r²SCAN+rVV10 with HSE06 band edges gives the trigonal beryllium fluoride (10-10)/rhombohedral indium borate (10-11) heterojunction, fit 2 a valence band offset E_v(BeF2) − E_v(InBO3) of -2.76 eV and a conduction band offset E_c(BeF2) − E_c(InBO3) of 3.55 eV.